GFN1-xTB (tight binding) predicts that Pd$_7$Ga (Fm-3m, #225) (lattice parameters set to Pd$_7$Sn values) has a lowest zone-center optical phonon frequency (negative if imaginary) of 64.01 1/cm.

HSE06 hybrid DFT predicts that Li$_2$AgLaCl$_6$ (R3, #146) has a calculated energy band gap of 5.35 eV.

r2SCAN+rVV10 gives InSn$_2$Sb (I-42d, #122) a maximum antimony nuclear quadrupole resonance (NQR) frequency of 4.85 MHz.

HSE06, as a correction to r2SCAN+rVV10 predicts that the perovskite sodium zinc fluoride (010) surface (remark: from the mean of two faces 0.9 eV apart; about 0.6 eV more on a face of like energy) has a surface ionization energy I from DFT-HSE06 of 8.31 eV and a surface electron affinity χ calculated with HSE06 of 1.86 eV.

r2SCAN meta-GGA gives NbMo$_7$ (P4/mmm, #123) a free-carrier plasma frequency of 6.7 eV, a v$_F$,rms of 0.80 ×10⁶ m/s, a logarithmic moment ω$_{ln}$ of the Eliashberg function of 23 meV, an Allen–Dynes root-mean-square phonon frequency ω$_2$ of 25 meV, a λ⟨ω²⟩ of 160 meV² and a phonon energy at 50% of the integrated e-ph coupling strength λ of 25 meV.

r2SCAN + SOC predicts that electrons in HgGa$_4$P$_4$Se (R3m, #160) has a thermopower at 900 K for a doping level of 1e+18 cm⁻³ of -596 uV/K, a thermopower at 900 K for a doping level of 1e+19 cm⁻³ of -408 uV/K, a thermopower at 900 K for a doping level of 1e+20 cm⁻³ of -250 uV/K and a thermopower at 900 K for a doping level of 1e+21 cm⁻³ of -117 uV/K.

r2SCAN meta-GGA gives the (110) surface of Fe2ZnGa (P4/mmm) a specific surface energy of 1.73 J/m2.

HSE06 hybrid DFT predicts that C8H10N16O5 (C2/c) has a calculated energy band gap of 3.08 eV.

r2SCAN meta-GGA gives a random alloy of Sc$_{0.9}$In$_{0.1}$NbO$_4$ (P2/c, #13) a mixing enthalpy ΔH$_{mix}$ of 0.9 meV per atom, an enthalpic interaction parameter of 0.062 eV per shared site, a density ρ of 4.95 g cm⁻³ and an excess volume relative to Vegard's law of 0.0 %.

PBEsol+DMFT gives HfV3CN2 (Imm2) a largest long-lived d-shell local moment in the paramagnetic state of 0.351 μB, a maximum instantaneous local moment of a d shell of 1.883 μB and a quasi-particle mass in units of the bare band mass of 1.441.

HSE06 hybrid DFT gives Rb$_2$LiCrO$_4$ (Fddd, #70) a max abs(m) in Cr atomic spheres of 0.77 μB.

r2SCAN+rVV10 predicts that LuCl$_3$ (lutetium chloride) (C2/m, #12) has a CBM effective mass of 1.20 m_0.

r2SCAN+rVV10 predicts that LiLuP$_2$S$_6$ (C2/c, #15) has a modulus of the lutetium nuclear quadrupole coupling e²Qq/h of 620 MHz, a maximum lutetium nuclear quadrupole resonance (NQR) frequency of 128 MHz, a principal component of the electric field gradient at the phosphorus site of -0.47 ×10²¹ V/m² and an electric field gradient asymmetry η at the phosphorus nucleus of 0.84.

r2SCAN meta-GGA gives Nb$_4$Ir$_5$In (P4/mmm, #123) an In 5p orbital occupancy per atom of 2.2 and a mean energy of the filled indium 5p states measured from the Fermi level of -4.64 eV.

r2SCAN meta-GGA predicts that hexagonal Laves phase HfFe$_2$ has a density of states within about 0.4 eV of the Fermi energy of 0.489 states/eV per atom, an electron spin polarization in an energy window around E$_F$ of 3.93 % and a largest local spin magnetic moment μ$_{spin}$ of 2.537 μB.

r2SCAN meta-GGA gives BaSr$_2$PbO$_5$ (Immm, #71) an electron DOS mass m$_{de}$ of 0.44 m_0, a 300 K effective density of conduction-band states N$_C$ of 7.4e+18 per cm³, a spacing of the two lowest CBs of 2.28 eV, an effective mass of holes of 1.9 m_0, a density-of-states mass m$_d$* for holes of 4.8 m_0 and an effective density of states in the valence band at 300 K of 2.7e+20 per cm³.

HSE06 hybrid DFT predicts that a H vacancy defect (Vac$_\text{H}$) in C$_{10}$H$_8$Cl$_4$O$_6$Pb (C2/c, #15) (crystallographic site 8f, atomic coordinates (0.23, 0.42, 0.75)) has an ε(1+/0) − E$_v$ of 2.78 eV, a donor ionization energy (1+/0) of 1.89 eV, an acceptor ionization energy (0/1-) of 3.47 eV and an E$_c$ − ε(0/1-) of 1.20 eV.

r2SCAN+U gives a random alloy of Mg$_{0.75}$Mn$_{0.25}$V$_2$O$_4$ (I4$_1$/a, #88) an atomic volume of 10.8 Å³/atom.

r2SCAN meta-GGA predicts that YZrSi2 (Amm2) has a DOS at the Fermi level of 0.38 per eV per atom.

r2SCAN+rVV10 predicts that Hg$_2$SeS (I-42d, #122) has an atomic volume of 27.3 Å³/atom.

r2SCAN meta-GGA gives VIrPd2 (Amm2) a product of resistivity and electron mean free path along the least favourable axis of 26.9 ×10⁻¹⁶ Ω m².

r2SCAN meta-GGA predicts that Mg$_4$Cu$_2$Ga$_3$ (C2/m, #12) has an elastic constant C$_{44}$ of 48.3 GPa, an elastic constant C$_{55}$ of 27.1 GPa, an elastic constant C$_{66}$ of 28.3 GPa, an elastic constant C$_{15}$ of -5.2 GPa, an elastic constant C$_{25}$ of -16.7 GPa and an elastic constant C$_{35}$ of 2.9 GPa.

r2SCAN+U predicts that InCrO$_4$ (Cmcm, #63) has a ⟨q$_{Bader}$⟩(In) of 2.05 e, a ⟨q$_{Bader}$⟩(Cr) of 2.13 e and a ⟨q$_{Bader}$⟩(O) of -1.04 e.

r2SCAN+rVV10 predicts that BiSn4Te2Se (P2/m) has a CIELAB lightness L* of 89, a CIE a* of 2, a CIELAB b* of 0.00 and a CIELAB chroma C* of 2.

r2SCAN meta-GGA gives MgPd3Zn2 (P4/mmm) an ε$_2$^inter(3 eV) of 8.0 and an ε$_2$^inter(5 eV) of 6.1.

r2SCAN meta-GGA gives Y2NiAl4Ge2 (I4/mmm) (-2.4% biaxial strain in the (110) plane) an atomic volume of 17.6 Å³/atom.

r2SCAN+rVV10 gives Li(O$_2$)$_4$ (R-3m, #166) a principal component of the electric field gradient at the lithium site of -0.11 ×10²¹ V/m², an electric field gradient asymmetry η at the lithium nucleus of 0.00 and a maximum lithium nuclear quadrupole resonance (NQR) frequency of 0.053 MHz.

r2SCAN+rVV10 gives Sc3Bi2Te (Fddd) a principal component of the electric field gradient at the tellurium site of -0.64 ×10²¹ V/m² and an electric field gradient asymmetry η at the tellurium nucleus of 0.12.

r2SCAN meta-GGA predicts that LiZr$_2$(AsO$_4$)$_3$ (R-3c, #167) has an electron DOS mass m$_{de}$ of 2.1 m_0, a 300 K effective density of conduction-band states N$_C$ of 7.7e+19 per cm³, a spacing of the two lowest CBs of 0.38 eV, an effective mass of holes of 2.6 m_0, a density-of-states mass m$_d$* for holes of 3.0 m_0 and an effective density of states in the valence band at 300 K of 1.3e+20 per cm³.

r2SCAN + SOC predicts that Ni$_{15}$PdSb$_4$ (P4/mmm, #123) has a spin-only saturation magnetization μ₀M_s of 0.08 T.

r2SCAN meta-GGA predicts that Cu$_2$O (cuprous oxide) (Cmcm, #63) (remark: elastically unstable) has a density ρ of 6.06 g cm⁻³. Experimentally, Cu2O (cuprite, Pn-3m) has a density of 6.14 g/cm³ (298 K, specific gravity).

GW (G₀W₀@r2SCAN) gives Bi2TeS2 (R3m) a calculated energy band gap of 1.17 eV.